DFT results

| formula | symmetry | functional | result |
|---|---|---|---|
| Nb₅Ru₁₀AlB₄ (niobium ruthenium aluminum boride) | P4/m | r2SCAN | V_zz(Al) 0.64 ×10²¹ V/m²; asymmetry parameter of the electric field gradient at Al 0.00; Al NQCC (absolute value) 2.28 MHz; highest pure quadrupole resonance frequency of aluminum 0.684 MHz; V_zz(B) 0.16 ×10²¹ V/m²; asymmetry parameter of the electric field gradient at B 0.48 |
| Ni2PtGe4 | R-3m | r2SCAN | V_zz(Ni) -0.80 ×10²¹ V/m²; asymmetry parameter of the electric field gradient at Ni 0.00; Ni NQCC (absolute value) 3.12 MHz; highest pure quadrupole resonance frequency of nickel 1.56 MHz |
| Na₂Tl₂P₂Se₆ | C2/m | r²SCAN+rVV10 | V_zz(P) -0.147 ×10²¹ V/m²; asymmetry parameter of the electric field gradient at P 0.56 |
| orthorhombic lanthanum chromium oxide | - | r²SCAN+U | V_zz(La) -10.5 ×10²¹ V/m²; asymmetry parameter of the electric field gradient at La 0.32; La NQCC (absolute value) 52.2 MHz; highest pure quadrupole resonance frequency of lanthanum 11.1 MHz; V_zz(Cr) -0.191 ×10²¹ V/m²; asymmetry parameter of the electric field gradient at Cr 0.22 |
| Mg₄Rh₅Ga intermetallic | P4/mmm | r2SCAN | V_zz(Ga) -1.96 ×10²¹ V/m²; asymmetry parameter of the electric field gradient at Ga 0.00; Ga NQCC (absolute value) 8.11 MHz; highest pure quadrupole resonance frequency of gallium 4.05 MHz |
| GdIrBN | P4/nmm | r2SCAN | V_zz(N) -0.91 ×10²¹ V/m²; asymmetry parameter of the electric field gradient at N 0.00; N NQCC (absolute value) 0.452 MHz; highest pure quadrupole resonance frequency of nitrogen 0.339 MHz |
| Y2In3 | Fdd2 | r2SCAN | V_zz(Y) -0.88 ×10²¹ V/m²; asymmetry parameter of the electric field gradient at Y 0.45 |
| CaPtCuGa₂ intermetallic | P4/nmm | r2SCAN | V_zz(Ca) 1.54 ×10²¹ V/m²; asymmetry parameter of the electric field gradient at Ca 0.00; Ca NQCC (absolute value) 1.52 MHz; highest pure quadrupole resonance frequency of calcium 0.325 MHz; V_zz(Cu) 3.94 ×10²¹ V/m²; asymmetry parameter of the electric field gradient at Cu 0.00 |
| Sc₂Pt₄GaAl intermetallic | P3̄m1 | r2SCAN | V_zz(Sc) -1.89 ×10²¹ V/m²; asymmetry parameter of the electric field gradient at Sc 0.00; Sc NQCC (absolute value) 10.0 MHz; highest pure quadrupole resonance frequency of scandium 2.15 MHz; V_zz(Ga) 8.94 ×10²¹ V/m²; asymmetry parameter of the electric field gradient at Ga 0.00 |
| Y₅ScAs₆ (yttrium scandium arsenide) | C2/m | r2SCAN | V_zz(Sc) -0.01 ×10²¹ V/m² |
| Mn₃Co intermetallic | P4/mmm | r2SCAN | V_zz(Co) -1.01 ×10²¹ V/m²; asymmetry parameter of the electric field gradient at Co 0.00; Co NQCC (absolute value) 10.2 MHz; highest pure quadrupole resonance frequency of cobalt 2.19 MHz |
| CuMg2Nb2O8 | C2/c | r²SCAN+U | V_zz(Cu) 22.3 ×10²¹ V/m²; asymmetry parameter of the electric field gradient at Cu 0.00; Cu NQCC (absolute value) 119 MHz; highest pure quadrupole resonance frequency of copper 59.3 MHz; V_zz(Mg) 1.39 ×10²¹ V/m²; asymmetry parameter of the electric field gradient at Mg 0.47 |
| KAgPb₂I₆ (potassium silver lead iodide) | R3 | r²SCAN+rVV10 | V_zz(K) 0.34 ×10²¹ V/m²; asymmetry parameter of the electric field gradient at K 0.00; K NQCC (absolute value) 0.496 MHz; highest pure quadrupole resonance frequency of potassium 0.248 MHz; V_zz(Ag) -0.046 ×10²¹ V/m²; asymmetry parameter of the electric field gradient at Ag 0.00 |
| Na2USe4 | Cmmm | r²SCAN+rVV10 | V_zz(Na) 0.34 ×10²¹ V/m²; asymmetry parameter of the electric field gradient at Na 0.38; Na NQCC (absolute value) 0.862 MHz; highest pure quadrupole resonance frequency of sodium 0.442 MHz |
| Rb₃AsS₃ | P2₁3 | r²SCAN+rVV10 | V_zz(As) -18.5 ×10²¹ V/m²; asymmetry parameter of the electric field gradient at As 0.00; As NQCC (absolute value) 139 MHz; highest pure quadrupole resonance frequency of arsenic 69.7 MHz; V_zz(S) 17.2 ×10²¹ V/m²; asymmetry parameter of the electric field gradient at S 0.10 |
| Y₂Cr₂O₇ (yttrium chromium oxide) | I4₁/a | r²SCAN+U | V_zz(Y) -14.5 ×10²¹ V/m²; asymmetry parameter of the electric field gradient at Y 0.31; V_zz(Cr) -6.63 ×10²¹ V/m²; asymmetry parameter of the electric field gradient at Cr 0.84; Cr NQCC (absolute value) 24.0 MHz; highest pure quadrupole resonance frequency of chromium 13.4 MHz |